DFT results

r2SCAN + SOC predicts that negative charge carriers (e⁻) in AlGa₃N₄ (space group P-43m) has a highest power factor over relaxation time (300 K) of 1.9 ×10¹⁰ W/(m K² s), a highest power factor over relaxation time (600 K) of 5.3 ×10¹⁰ W/(m K² s) and a highest power factor over relaxation time (900 K) of 9.5 ×10¹⁰ W/(m K² s). HSE06 + SOC predicts that negative charge carriers (e⁻) in Cr₂SrRb₂O₈ (space group R-3m) has a highest power factor over relaxation time (300 K) of 12 ×10¹⁰ W/(m K² s), a highest power factor over relaxation time (600 K) of 14 ×10¹⁰ W/(m K² s) and a highest power factor over relaxation time (900 K) of 14 ×10¹⁰ W/(m K² s).